* NpPuO₆ in P-1, triclinic: r2SCAN+rVV10 energy above hull (E_hull) 49 meV/atom, cohesive energy per atom 6.01 eV atom⁻¹, mass density 9.28 g/cc, DFT+SOC formation energy -2.855 eV atom⁻¹
* Fe₂Pd(P₂O₇)₂ in P2₁/c, monoclinic: r2SCAN+U energy above hull (E_hull) 0.0 meV/atom, mass density 3.40 g/cc
* Ba3P14 in P21/c: r2SCAN meta-GGA energy above hull (E_hull) 0.0 meV/atom, cohesive energy per atom 3.78 eV atom⁻¹, mass density 3.18 g/cc
* Bi₂OF₄ in C2/c, monoclinic: r2SCAN meta-GGA energy above hull (E_hull) 0.0 meV/atom, cohesive energy per atom 3.90 eV atom⁻¹, mass density 8.61 g/cc, DFT+SOC formation energy -2.182 eV atom⁻¹